Compound; Space group; Method; Remark; Result
amorphous Si83La17 oxynitride with 47% N; -; r2SCAN+rVV10; a learned potential made the glass; "Cahill–Pohl κ_min at 300 K 1.2 W/m·K; Cahill–Pohl κ_min(T → ∞) 1.4 W/m·K; longitudinal wave velocity 6.76 km/s; shear wave velocity 3.79 km/s"
Ba8Pt4Au; Cm; DFT (r2SCAN); -; "first-neighbor distance r(Ba–Pt) 3.10 Å; first-neighbor distance r(Ba–Au) 3.31 Å"